DFT results

Calculations on hole carriers in Mo2WSe2S4 (space group P3m1) with HSE06 + SOC yield a Seebeck coefficient (1e+18 cm⁻³ doping, 900 K) of 592 μV/K, a Seebeck coefficient (1e+19 cm⁻³ doping, 900 K) of 454 μV/K, a Seebeck coefficient (1e+20 cm⁻³ doping, 900 K) of 262 μV/K and a Seebeck coefficient (1e+21 cm⁻³ doping, 900 K) of 112 μV/K.
Calculations on Γ-Zn9Fe4 with r2SCAN + SOC yield a total spin magnetisation (μ₀M_spin) of 0.68 T.
Calculations on MnSr2O2F2 (space group I4/mmm) (using the Sr2CuO2F2 cell parameters) with r2SCAN yield a calculated bandgap of 0.00 eV.
With HSE06, we obtain for Li substituting for Ag in GaZnAg2Ca4 (space group R-3m) (substituted fraction x = 1/8) a substitutional energy of 0.35 eV.
With r2SCAN+rVV10, we obtain for K2CsI3 (space group Immm) an electron effective mass m* of 0.36 m_e.
Calculations on TaMnRuSn (space group F-43m) with r2SCAN yield a 11 component of the elastic stiffness tensor in Voigt notation of 397 GPa, a 12 component of the elastic stiffness tensor in Voigt notation of 156 GPa and a 44 component of the elastic stiffness tensor in Voigt notation of 129 GPa.
With r2SCAN, we obtain for Mo2N (space group Pbcn) an average Bader charge of Mo of 0.77 e and an average Bader charge of N of -1.54 e.
Calculations on zinc-blende ZnSe (space group F-43m) (+3% uniaxial strain along [001], other dimensions held) with SOGGA yield a softest optical mode frequency at q = 0 (negative if unstable) of 201.6 cm^-1.
Calculations on Pd2WV (space group Cmmm) with PBEsol yield a formation enthalpy of -0.08 eV atom⁻¹.
Calculations on aluminogermanate sodalite Al3Na4Ge3O12Cl with r2SCAN yield a vibrational free energy at 50 K of 73 meV atom⁻¹, a vibrational free energy at 100 K of 71 meV atom⁻¹, a vibrational free energy at 200 K of 61 meV atom⁻¹, a vibrational free energy at 298 K of 44 meV atom⁻¹, a vibrational free energy at 600 K of -43 meV atom⁻¹ and a vibrational free energy at 1000 K of -212 meV atom⁻¹.
Calculations on InLuF6 (space group Pmn2_1) with r2SCAN yield a ρ of 7.26 g cm⁻³, a signed distance to the hull of all other phases (positive above) of 10 meV atom⁻¹ and a cohesive energy of 5.09 eV atom⁻¹.
With HSE06, we obtain for Pd7Sr (space group Fm-3m) a softest optical mode frequency at q = 0 (negative if unstable) of 81.76 cm^-1.